Computed values

With PET-OMAD-S+D3(BJ) (machine-learned potential), we obtain for LiBa2AgBi2 [P-6m2] a volume of the unit cell (Z = 1) of 180.2 Å³ and a volume per atom of 30.03 Å³.
Calculations on WC [Fm-3m] with DFT-PBE yield a volume of the unit cell of 84.24 Å³, a number of formula units Z of 4 and a volume per atom of 10.53 Å³.
With GFN1-xTB (tight binding), we obtain for TiW7 [Cmmm] a volume of the unit cell of 267.7 Å³, a number of atoms in the cell of 16 and a volume per atom of 16.73 Å³.
Calculations on ordered Ge0.3Si0.7 [Imm2] with GFN1-xTB (tight binding) yield a volume of the unit cell of 452.6 Å³ and a number of atoms in the cell of 20.
Calculations on Ga4SnO7 [Pmn21] with DFT-HSE06 yield a volume of the unit cell of 358.8 Å³ and a number of atoms in the cell of 24.
With DFT-r2SCAN, we obtain for Hf2Hg2B3 [R-3m] a volume of the unit cell (hexagonal axes) of 591.8 Å³ and a number of atoms in the cell of 42.
With DFT-PBEsol, we obtain for ordered Ba0.5Ca0.5Mg2As2 [Cmme] a volume of the unit cell (40 atoms) of 957.6 Å³.
Calculations on Nb6MoRu [I4/mmm] with DFT-PBEsol yield a volume of the unit cell of 266.1 Å³ and a number of formula units Z of 2.
With MACE-MPA-0 (machine-learned potential), we obtain for MgSnZn6O8 [Cm] a volume of the unit cell (Z = 2) of 419.7 Å³.
Calculations on Mn2Ir [Pnma] with DFT-r2SCAN yield a volume of the unit cell (Z = 4) of 169.4 Å³.
Calculations on HoNiBi [F-43m] with LDA+U (remark: doubtful: the cells may be in different spin or electronic states, so their differences needn't come from the stated change) yield a volume of the unit cell (Z = 4) of 262.1 Å³ and a volume per atom of 21.84 Å³.
With r2SCAN+U, we obtain for FeF4 [P21/c] a volume of the unit cell of 125.1 Å³, a number of atoms in the cell of 10 and a volume per atom of 12.51 Å³.
With rev-vdW-DF2, we obtain for V2MoS4Se2 [P-6m2] a volume of the unit cell of 167.4 Å³ and a number of formula units Z of 1.
With DFT-PBEsol, we obtain for AlGa2N3 [Cmc21] a volume of the unit cell (Z = 4) of 265.6 Å³.
Calculations on Ti5Co4Al [P4/mmm] with DFT-PBEsol yield a volume of the unit cell (Z = 1) of 133.5 Å³.
With DFT-HSE06, we obtain for TiCuGa [P-62m] a volume of the unit cell of 130.8 Å³ and a number of atoms in the cell of 9.